With r2SCAN, we obtain for YPt2In7 [I4/mmm] a unit-cell volume (Z = 2) of 457.0 Å³.
Calculations on tetragonal LiCmSe₂ [I4₁/amd] with r2SCAN yield a volume of the unit cell of 393.6 Å³ and a number of atoms in the cell of 16.